Simulation summary

At the MS0 level, LaFeGe3 [I4mm] shows a cell volume (Z = 2) of 182.5 Å³.